compound & space group & functional & Pu local moment [Bohr magnetons] \\
\hline
Rb2SrPuBr8 & P-1 & r2SCAN+U & 4.05 \\